Computed values

| compound | space group | method | result |
|---|---|---|---|
| orthorhombic perovskite potassium niobate | - | DFT (r2SCAN) | cell volume (10 atoms) 130.2 Å³ |
| MnTi3N4 | R-3m | DFT (r2SCAN) | cell volume (hexagonal axes) 233.3 Å³; number of formula units Z 3; volume per atom 9.720 Å³ |
| CoFe2AsTe5 | P-1 | r2SCAN+rVV10 | cell volume (Z = 2) 364.0 Å³ |
| FeNiB2 | No. 31 | DFT (PBEsol) | cell volume 61.51 Å³; number of formula units Z 2; volume per atom 7.689 Å³ |